Simulation summary

Ag2P2O7 (C2/c); r²SCAN; rms displacement at 298 K (Ag, a) 0.084 Å; rms displacement at 298 K (Ag, b) 0.122 Å; rms displacement at 298 K (Ag, c) 0.102 Å; rms displacement at 298 K (P, a) 0.081 Å; rms displacement at 298 K (P, b) 0.097 Å; rms displacement at 298 K (P, c) 0.084 Å
Ba5P2O2 (#46); r2SCAN+rVV10; rms displacement at 298 K (Ba, a) 0.127 Å; rms displacement at 298 K (Ba, b) 0.134 Å; rms displacement at 298 K (Ba, c) 0.138 Å; rms displacement at 298 K (P, a) 0.119 Å; rms displacement at 298 K (P, b) 0.134 Å; rms displacement at 298 K (P, c) 0.143 Å